Calculated properties

[r2SCAN] Fe₈La₃B₆ [Fmmm]: volume of the unit cell = 869.0 Å³, number of formula units Z = 4, volume per atom = 12.78 Å³
[HSEsol] BeCdPN₃ [Cc]: volume of the unit cell = 232.8 Å³, number of atoms in the cell = 24
[r2SCAN+rVV10] InZnCl₅ [C2/c]: volume of the unit cell (28 atoms) = 730.8 Å³
[rev-vdW-DF2] Ge2SiC [P3m1]: volume of the unit cell = 66.35 Å³, number of formula units Z = 1
[r2SCAN] disodium molybdate [C2/m]: volume of the unit cell = 400.7 Å³, number of atoms in the cell = 28
[LDA] Al4PN3 [P-43m]: volume of the unit cell (Z = 1) = 98.58 Å³
[MACE-MPA-0+D3(BJ) (machine-learned potential)] Pb2HfSnO6 [Amm2]: volume of the unit cell = 282.8 Å³, number of atoms in the cell = 20
[r2SCAN] Rh₃Ge [I4/mcm]: volume of the unit cell = 222.4 Å³, number of atoms in the cell = 16
[r2SCAN] Ga4P3Sb [P-43m]: volume of the unit cell = 177.7 Å³, number of formula units Z = 1
[r2SCAN+rVV10] C₆H₁₄N₈NiO₂ [P2₁/c]: volume of the unit cell (62 atoms) = 528.2 Å³
[r2SCAN] HfGaAuO₃ [R3̄]: volume of the unit cell (hexagonal axes, Z = 6) = 621.0 Å³, volume per atom = 17.25 Å³
[PBE] W₄NbC₅ [P6̄m2]: volume of the unit cell (Z = 1) = 106.3 Å³
[PBEsol] MoCu3Te4 [P-43m]: volume of the unit cell = 192.5 Å³, number of formula units Z = 1, volume per atom = 24.06 Å³
[r2SCAN+SOC] Sn₂Cu [Fm3̄m]: volume of the unit cell (Z = 4) = 264.8 Å³
[r2SCAN+rVV10] Cd₂MgTe₂S [Cmc2₁]: volume of the unit cell (24 atoms) = 727.4 Å³
[AM05] Sr4SbAs [P4/mmm]: volume of the unit cell = 209.9 Å³, number of atoms in the cell = 6, volume per atom = 34.98 Å³
[r2SCAN+D3(BJ)] ZrHf₂S₃Se₃ [P3m1]: volume of the unit cell = 213.8 Å³, number of atoms in the cell = 9
[SevenNet-0 (machine-learned potential)] In2BPAs2 [I-4m2]: volume of the unit cell (12 atoms) = 264.9 Å³, volume per atom = 22.08 Å³
[PBEsol] chromium(III) arsenate [Cmcm] (remark: not the ground state): volume of the unit cell = 265.6 Å³, number of formula units Z = 4
[r2SCAN+rVV10] CuNaGe₂O₆ [Cm]: volume of the unit cell = 237.6 Å³, number of formula units Z = 2, volume per atom = 11.88 Å³
[r2SCAN] Sr2Cu3Sn [R-3m]: volume of the unit cell (hexagonal axes) = 387.3 Å³, number of atoms in the cell = 18, volume per atom = 21.52 Å³
[HSE06] In₃V₂HfTi₆ [Cmmm]: volume of the unit cell = 427.1 Å³, number of atoms in the cell = 24, volume per atom = 17.80 Å³
[PBEsol] Mo₂Re₄NbTa [P4̄m2]: volume of the unit cell = 123.0 Å³, number of atoms in the cell = 8
[PBE+D3(BJ)] BiHgO₂ [R3̄m]: volume of the unit cell (hexagonal axes) = 235.1 Å³, number of atoms in the cell = 12